DFT results

SevenNet-0 (machine-learned potential) run on hafnium ruthenium silicide Hf2RuSi2 (space group Immm) finished: unit cell volume = 165.0 Å³, number of atoms in the cell = 10, volume per atom = 16.50 Å³